Computed values

## Ti2GeC MAX phase in P63/mmc
PBEsol results
logarithmically averaged phonon energy ħω_log: 27.0 meV
twice the first moment of the Eliashberg function α²F(ω): 490 meV²